Q: What does r²SCAN give for Os3As2P4 (Pmn21, #31)?
A: The mass density is 10.04 g/cm3, the signed distance to the hull of all other phases (positive above) is 6 meV per atom and the energy of cohesion is 5.34 eV per atom.

Q: What does r²SCAN give for orthorhombic BaCeO3 (Pnma, #62)?
A: The mass density is 6.30 g/cm3, the signed distance to the hull of all other phases (positive above) is -39 meV per atom and the energy of cohesion is 6.33 eV per atom.
As measured, it has a density of 6.355 g/cm³ (perovskite type, X-ray cell volume).

Task: estimate the r²SCAN result for CuC4N3 (Ima2).
Answer: mass density 2.24 g/cm3, signed distance to the hull of all other phases (positive above) 432 meV per atom and energy of cohesion 5.66 eV per atom

Q: What does r2SCAN+rVV10 give for CdCN2 (R-3m)?
A: The mass density is 4.85 g/cm3, the signed distance to the hull of all other phases (positive above) is -27 meV per atom and the energy of cohesion is 4.71 eV per atom.

Q: What does r²SCAN give for Li6MoAs3 (C2/m, #12)?
A: The mass density is 3.56 g/cm3, the energy of cohesion is 2.97 eV per atom and the DOS at the Fermi level is 0.209 per eV per atom.

Q: What does r²SCAN give for NaPdSn (Pnma, #62)?
A: The mass density is 6.31 g/cm3, the signed distance to the hull of all other phases (positive above) is 17 meV per atom, the energy of cohesion is 3.23 eV per atom and the DOS at the Fermi level is 0.43 per eV per atom.

Q: What does r2SCAN+rVV10 give for PtBrCl (Pmn21, #31)?
A: The mass density is 7.05 g/cm3, the signed distance to the hull of all other phases (positive above) is 66 meV per atom and the energy of cohesion is 3.35 eV per atom.

Task: estimate the r²SCAN result for BaPtCl6 (R-3).
Answer: mass density 4.06 g/cm3, signed distance to the hull of all other phases (positive above) 74 meV per atom and energy of cohesion 3.41 eV per atom